r²SCAN+U predicts that Li2NiMn2O6 [Cmce] has a theoretical direct gap Eg^dir of 2.21 eV.